DFT results

Cs7O2Br3 [I4/mmm]
functional: r2SCAN+rVV10
mean electron effective mass: 0.42 electron masses

Cu2USr2S5 [C2/m], ε_[001] = +2%, uniaxial
functional: PBEsol
longest distance from U to its first shell of neighbours: 2.709 Å
mean transverse strain: -0.475 %

Rh2Ru3V3 [Pmmm]
functional: r²SCAN
absorption of a small sphere in water (400 to 700 nm): 6.5 μm²/μm³
absorption of a small sphere in water (700 to 1350 nm): 3.0 μm²/μm³

Cu2C [P-3m1]
functional: r²SCAN
remark: the magnetic order is undecided
net magnetic moment: 0.01 μB per atom

Pt3PdLa2P4 [P-4m2]
functional: r²SCAN
states at Fermi level with spin-orbit coupling: 0.28 per eV per atom

GaInPtCa [Cmc2_1]
functional: r²SCAN
nearest neighbours (Pt–Ga): 2.65 Å
nearest neighbours (Pt–In): 2.73 Å
nearest neighbours (Ca–Pt): 2.96 Å

GaAg2NaF6 [P2_1/c]
functional: r2SCAN0, of the electrons alone, at long wavelengths
birefringence: 0.005
refractive index: 1.524

NiRh3Pt4 [I4/mmm]
functional: r²SCAN
elastic constant (C11): 361 GPa
elastic constant (C12): 208 GPa
elastic constant (C13): 191 GPa
elastic constant (C33): 351 GPa
elastic constant (C44): 124 GPa
elastic constant (C66): 142 GPa

amorphous Hf0.42Al0.22La0.19Zr0.17O1.79
functional: r2SCAN+rVV10
remark: a learned potential made the glass; this method failed its lab check; its conductivities tend to be low
Allen-Feldman thermal conductivity at 300 K: 0.830 W/(m K)
thermal diffusivity at 300 K: 0.340 mm²/s

Y4MgSe7 [Cm]
functional: r2SCAN+rVV10
shear modulus: 33.1 GPa
Young's modulus: 85.3 GPa
Poisson ratio: 0.29
density: 5.18 g/cm³
hydrostatic bulk modulus: 67.2 GPa
universal anisotropy index: 0.35

amorphous Se0.48Te0.27Ge0.25
functional: r2SCAN+rVV10
remark: a learned potential made the glass; its conductivities tend to be high
Cahill-Pohl minimum thermal conductivity at 300 K: 0.23 W/(m K)
Cahill-Pohl minimum thermal conductivity at high temperature: 0.23 W/(m K)
longitudinal speed of sound: 2.06 km/s
transverse speed of sound: 1.13 km/s

SnBa2SbSe5 [Cmc2_1], (132) slab, terminated by Sn over Se and, on the other side, terminated by Se over BaSb
functional: r2SCAN+rVV10
mean surface energy: 0.38 J/m²
mean tensile surface stress averaged over directions: 0.4 N/m

amorphous Si0.68B0.32O1.84
functional: r2SCAN+rVV10
remark: a learned potential made the glass
harmonic heat capacity (100 K): 0.279 J/(g K)
harmonic heat capacity (150 K): 0.429 J/(g K)
harmonic heat capacity (200 K): 0.558 J/(g K)
harmonic heat capacity (250 K): 0.670 J/(g K)
harmonic heat capacity (300 K): 0.767 J/(g K)
harmonic heat capacity (400 K): 0.920 J/(g K)

FeB2 [Pnma], at 600 K
functional: r²SCAN
cubic forces at classical thermal displacements percent of harmonic: 18
four phonon percent of heat carrying phonons scattering: 5
tunnelling percent of conductivity: 2

spinel Sc2ZnS4, zinc-site vacancy
functional: r2SCAN with HSE06 band edges
transition level above valence band (+2/-2): 0.40 eV
transition level below conduction band (+2/-2): 1.17 eV

Li4CuNBrCl [Imm2], +1% biaxial strain in the (010) plane, other dimensions held
functional: HSE06
calculated band gap: 2.45 eV

BeMgO2 [Pna2_1], antisite beryllium on the magnesium sublattice
functional: r2SCAN with HSE06 band edges
unpaired electrons (charge +1): 1
unpaired electrons (charge 0): 0.00

ScAgS2 [P-3m1], electron carriers
functional: HSE06 + SOC
Seebeck coefficient at 900 K (doping 1e+18 per cm³): -698 μV/K
Seebeck coefficient at 900 K (doping 1e+19 per cm³): -500 μV/K
Seebeck coefficient at 900 K (doping 1e+20 per cm³): -306 μV/K
Seebeck coefficient at 900 K (doping 1e+21 per cm³): -139 μV/K

Ni2Pt2CoMn [P2/m]
functional: PET-OMat-S (machine-learned potential)
volume: 13.0 Å³ per atom

BeLiNaGeSe4 [I-4], uniaxially strained by +1% along [001], zero transverse strain
functional: HSE06
calculated band gap: 3.12 eV

SrPt2S4 [P21/m]
functional: r²SCAN
volume: 21.5 Å³ per atom

Al3Zr2Sc3 [Immm]
functional: r²SCAN
states at the Fermi level per eV per atom of its element (Sc 3d): 0.81
states at the Fermi level per eV per atom of its element (Zr 4d): 1.04
states at the Fermi level per eV per atom of its element (Al 3p): 0.36

InZn2Y2 [Cmmm]
functional: r²SCAN
permittivity at 633 nm (ε1): -0.76
permittivity at 633 nm (ε2): 12

La4BCl4 [C2/m]
functional: r2SCAN+rVV10
states at the Fermi level: 0.43 per eV per atom

ScAu [Pm-3m]
functional: r²SCAN
plasma frequency: 5.90 eV
rms Fermi velocity: 6.67 ×10⁵ m/s
resistivity times mean free path: 9.70 ×10⁻¹⁶ Ω m²

ScSbF6 [Pna2_1]
functional: r²SCAN
formation energy: -3.35 eV per atom

PtRh2Fe [P4/mmm]
functional: r²SCAN
mean Bader charge (Fe): 0.88 e
mean Bader charge (Rh): -0.14 e
mean Bader charge (Pt): -0.60 e

CaYO4B [Pnma]
functional: r2SCAN shifted to the HSE06 gap
onset of direct absorption at 1 per μm: 6.37 eV
calculated onset above band gap: 0.31 eV
onset of direct absorption at 10 per μm: 7.63 eV
direct absorption at 589 nm: 0.00 per μm
efficiency of an ideal solar cell 0.5 μm thick by direct absorption: 0.0 %

Rb4B9S9 [P-1], (010) surface, ending in Rb3S over S
functional: r²SCAN
surface energy: 0.12 J/m²

GaY2S [Cmcm]
functional: r2SCAN+rVV10
density: 5.22 g/cm³
energy above competing phases: 2 meV/atom
cohesive energy: 5.26 eV/atom
states at Fermi level: 0.38 per eV per atom

C24H16Cd2N18 [P-1]
functional: HSE06
calculated least direct gap: 2.73 eV
calculated band gap with spin-orbit coupling: 2.70 eV

Fr2NaAmI6 [Fm-3m]
functional: r2SCAN+rVV10
energy above hull: 5 meV/atom
density: 5.33 g/cm³
formation energy with spin-orbit coupling: -1.548 eV/atom